Computed values

Formula  Space group  Case  Theory  Cutoff frequency for 50% of the phonon heat transport [cm-1]  Cutoff frequency for 90% of the phonon heat transport [cm-1]
Lu2Co(SO4)2(TeO3)2  P-1  at 600 K  r²SCAN+U  38  183
Rb₂Mn₃S₄  Ibam, No. 72  at 300 K  r²SCAN+rVV10  45  126
Sr2FeSbO6  P21/c  at 300 K  r²SCAN+U  84  327
Sr₃ErRhO₆  R3̄c, No. 167  at 600 K  r2SCAN meta-GGA  66  177
BaCoTeO₆  C2, No. 5  at 300 K  r²SCAN+U  62  178
KP  P2₁2₁2₁, No. 19  at 300 K  r²SCAN+rVV10  45  144
Ca₅SnSe₆  C2/m, No. 12  at 300 K  r²SCAN+rVV10  48  132
MoTe₂  P2₁/m, No. 11  at 600 K  r²SCAN+rVV10  44  89
CsBe₄(BO₃)₃  Pnma, No. 62  at 300 K  r2SCAN meta-GGA  100  426
Mg₂CoCr₃S₈  R3̄m, No. 166  at 600 K  r2SCAN meta-GGA  65  170
ordered WTe₁.₅Se₀.₅  Pm, No. 6  at 300 K  r²SCAN+rVV10  43  89